First-principles data

Task: estimate the DFT-r2SCAN result for the 119Sn Mössbauer spectrum of LaRh3Sn2 (Imma).
Answer: Sn IS vs. CaSnO<sub>3</sub> or SnO<sub>2</sub> 1.55 mm/s, quadrupolar splitting for Sn 1.11 mm/s, EFG V<sub>zz</sub> (Sn) -12.8 ×10²¹ V/m² and η of the EFG at Sn 0.51

Q: What does DFT-r2SCAN give for LaPd<sub>6</sub>Si<sub>3</sub> (No. 187)?
A: The total magnetic moment per atom is 0.00 Bohr magnetons per atom.

Q: What does DFT-HSE06 give for Li<sub>3</sub>PS<sub>4</sub> (No. 121) (remark: doubtful: it includes the strain energy of another functional's geometry)?
A: The formation energy from the elements is -1.02 eV per atom.

Q: What does DFT-r2SCAN give for ScCuSb (R3m)?
A: The rigidity modulus is 50 GPa and the Young's modulus (Y) is 127 GPa.

Q: What does G₀W₀@r²SCAN (with r²SCAN's spin-orbit coupling added) give for monoclinic Ga<sub>2</sub>Se<sub>3</sub>?
A: The theoretical direct QP gap (G₀W₀+SOC) is 2.43 eV and the theoretical ΔE<sub>g</sub> (direct minus fundamental, SOC-corrected G0W0) is 0.00 eV.

Task: estimate the rVV10 result for C<sub>40</sub>H<sub>24</sub>S<sub>2</sub> (No. 2).
Answer: d<sub>max</sub> from C to its first coordination shell 1.491 angstrom

Task: estimate the r²SCAN shifted to the HSE06 gap result for Li2HgO2 (I4/mmm).
Answer: theoretical E<sub>onset</sub> − E<sub>g</sub> 1.19 eV, lowest photon energy with direct absorption coefficient α<sub>dir</sub> ≥ 10 μm⁻¹ 3.86 eV, direct-transition absorption coefficient α(589 nm) 0.00 per μm and photovoltaic efficiency limit of a 0.5 μm film from direct optical transitions 5.6 %

Task: estimate the DFT-r2SCAN result for AgLi<sub>2</sub>O<sub>4</sub>Si (No. 15).
Answer: site magnetic moment (max.) 0.39 μB, J<sub>s</sub> 0.00 T and energy by which FM order is favored over the best competing order -60 meV per magnetic atom

Q: What does DFT-r2SCAN give for matlockite (PbClF) (P4/nmm)?
A: The vibrational free energy at 50 K is 25 meV per atom, the vibrational free energy at 100 K is 19 meV per atom, the vibrational free energy at 200 K is -6 meV per atom, the vibrational free energy at 298 K is -42 meV per atom, the vibrational free energy at 600 K is -197 meV per atom and the vibrational free energy at 1000 K is -461 meV per atom.

Q: What does HSE06 + SOC give for holes in the valence band of La<sub>3</sub>Mg<sub>2</sub>O<sub>14</sub>Sb<sub>3</sub> (No. 166)?
A: The peak relaxation-time-normalized power factor at 300 K is 14 ×10¹⁰ W/(m K² s), the peak relaxation-time-normalized power factor at 600 K is 24 ×10¹⁰ W/(m K² s) and the peak relaxation-time-normalized power factor at 900 K is 25 ×10¹⁰ W/(m K² s).

Task: estimate the r²SCAN + SOC result for FH<sub>3</sub>Mg<sub>2</sub> (No. 63).
Answer: spin splitting of the valence band 0.00 meV, valence-band spin-splitting coefficient α 0.00 eV Å, conduction-band spin splitting 0.00 meV and spin-splitting parameter α of the conduction band 0.00 eV Å

Q: What does DFT-r2SCAN give for CuPtTa (No. 44)?
A: The V/N is 14.8 A^3/atom.